Calculated properties

formula & symmetry & system & method & phonon frequency below which 50% of the heat is carried [cm⁻¹] & phonon frequency below which 90% of the heat is carried [cm⁻¹] \\
\hline
L12 Ni$_{3}$Al & - & for T = 600 K & r2SCAN & 122 & 222 \\
ZnIn$_{2}$CrO$_{6}$ & P1 & for T = 600 K & r2SCAN+U & 56 & 159 \\
SrLaCoO$_{4}$ & I4mm & for T = 300 K & r2SCAN+U & 68 & 247 \\
NaPO$_{3}$ & P-1 & for T = 300 K & r2SCAN & 67 & 555 \\
monoclinic LiYO$_{2}$ & P2$_{1}$/c & for T = 300 K & r2SCAN & 72 & 207 \\
Ca$_{3}$Al$_{2}$P$_{4}$ & C2/c & for T = 600 K & r2SCAN & 61 & 212 \\
CrSbS$_{3}$ & Pnma & for T = 300 K & r2SCAN+rVV10 & 70 & 176 \\
CuIn$_{3}$Sb$_{2}$Te$_{2}$ & P-4m2 & for T = 600 K & r2SCAN+rVV10 & 30 & 65 \\
In2CrTeO8 & Cmmm & at 300 K & r2SCAN & 87 & 213 \\
BaYAgS$_{3}$ & Cmcm & for T = 300 K & r2SCAN & 46 & 139 \\
CsPdF3 & Pm-3m & at 300 K & r2SCAN & 78 & 174 \\
Ba$_{4}$CoNbO$_{8}$ & Cmmm & for T = 600 K & r2SCAN+U & 50 & 209 \\
Pt$_{2}$Sn$_{3}$ & P6$_{3}$/mmc & for T = 300 K & r2SCAN & 43 & 81 \\
La$_{2}$ScSbO$_{7}$ & Imma & for T = 600 K & r2SCAN & 60 & 298 \\
SrAl$_{2}$S$_{4}$ & Fddd & for T = 300 K & r2SCAN & 40 & 180 \\
CuScZrS4 & Imma & at 600 K & r2SCAN & 42 & 108 \\